We ran MACE-MPA-0 (machine-learned potential) on CN₃Nb₃W (P3m1, no. 156) and found that its unit cell volume (8 atoms) is 86.38 Å³.
When ordered Sc₁.₅Al₀.₅BN₃ (Cm, no. 8) is calculated with r2SCAN, the unit cell volume is 256.6 Å³ and the number of atoms in the cell is 24.
When CdGeIn₂P₄ (I-42m, no. 121) is calculated with r²SCAN+rVV10, the unit-cell volume (Z = 2) is 381.1 Å³ and the volume per atom is 23.82 Å³.
We ran HISS+SOC on NbP₂ (C2/m, no. 12) and found that its unit cell volume is 187.4 Å³ and its number of formula units Z is 4.
We ran BLYP on MgSc₂Zn (Fm-3m, no. 225) and found that its volume of the unit cell is 340.3 Å³, its number of formula units Z is 4 and its volume per atom is 21.27 Å³.
We ran LDA on BMnN₂ (P-6m2, no. 187) and found that its cell volume (Z = 1) is 47.89 Å³ and its volume per atom is 11.97 Å³.
When RuZn₂Zr₃ (P4/mmm, no. 123) is calculated with PET-OMat-S (machine-learned potential), the unit cell volume is 109.6 Å³ and the number of formula units Z is 1.
We ran r2SCAN on AcAuSe₂ (R-3m, no. 166) and found that its cell volume (hexagonal axes, Z = 3) is 321.5 Å³.